r²SCAN+rVV10 with HSE06 band edges run on triclinic C21H14BrClN2 (P-1, triclinic) finished: p-type pinning level above the valence band edge = 1.04 eV, n-type doping limit below the CBM = 2.04 eV
r²SCAN+rVV10 with HSE06 band edges run on orthorhombic AlGaInSb3 (Imm2, orthorhombic) finished: p-type pinning level above the valence band edge = -0.73 eV, n-type doping limit below the CBM = -0.20 eV
r²SCAN with HSE06 band edges run on rhombohedral Er3K4O8Sc (R-3m, rhombohedral) (remark: only lower bounds) finished: p-type pinning level above the valence band edge = 0.43 eV, n-type doping limit below the CBM = 1.48 eV
r²SCAN+rVV10 with HSE06 band edges run on CdIn4As4S (R3m) finished: p-type pinning level above the valence band edge = -0.01 eV, n-type doping limit below the CBM = -0.58 eV
r²SCAN+rVV10 with HSE06 band edges run on AgCuAl2Te4 (I-42m) (remark: only lower bounds) finished: p-type pinning level above the valence band edge = -0.32 eV, n-type doping limit below the CBM = 0.80 eV
r²SCAN with HSE06 band edges run on tetragonal Hf2O5Se2Y2 (I4/mmm, tetragonal) finished: p-type pinning level above the valence band edge = -0.32 eV, n-type doping limit below the CBM = 0.52 eV